Simulation summary

* Mn6RuRh [P4/mmm, tetragonal]: r2SCAN meta-GGA resistivity times mean free path along worst axis 22.1 ×10⁻¹⁶ Ω m², spin polarisation of current -6 %
* CrPdP [P-62m, hexagonal], spins parallel: rVV10 density of states within about 0.2 eV of the Fermi level 0.310 states/eV per atom, spin polarisation near the Fermi level 60.78 %, largest spin moment on one atom 2.946 μB
* Ba2BiMnS5 [Cmc2_1, orthorhombic]: r²SCAN+rVV10 volume 26 Å³/atom
* RbH2I3O9 [P1, triclinic]: r2SCAN meta-GGA gap slope with pressure -60.4 meV/GPa, calculated gap slope with log volume 1.38 eV, calculated least direct gap slope with log volume 1.39 eV, hydrostatic bulk modulus 22.8 GPa
* Mn2S3 [R-3c, rhombohedral]: DFT (PBEsol) density of states within about 0.2 eV of the Fermi level 0.552 states/eV per atom, largest spin moment on one atom 2.124 μB
* Ca3ScSe4 [P4/mmm, tetragonal]: r2SCAN meta-GGA resistivity times mean free path along worst axis 89.2 ×10⁻¹⁶ Ω m²
* film of BaF2(111) on CaGa4O7(20-1): r²SCAN+rVV10 work of separation 0.981 J/m², shortest distance across 1.91 Å, interface dipole -1.21 eV
* alpha-Ni2P2O7: r²SCAN+U magnetisation 0.098 T
* SrCoOsO6 [P312, trigonal]: r²SCAN+U electron density of states mass 9.4 m_e, effective density of conduction states at 300 K 7.2e+20 per cm³, distance to the next conduction band of its spin 0.01 eV, hole mass 14 m_e, hole density of states mass 11 m_e, effective density of valence states at 300 K 8.6e+20 per cm³
* Ag4SnP10 [R3m, rhombohedral], (10-11) facet, AgP3 termination above 3 P: r2SCAN meta-GGA work function 5.5 eV
* Cs3NaCr2O8 [P-3m1, trigonal]: r²SCAN shifted to the HSE06 gap refractive index at long wavelengths 1.84, electronic permittivity 3.40, refractive index at 589 nm 1.90, birefringence at long wavelengths 0.021, birefringence at 589 nm 0.023, Abbe number 22
* Mg4Pd3In [P4/mmm, tetragonal]: SCAN+rVV10 volume 17 Å³/atom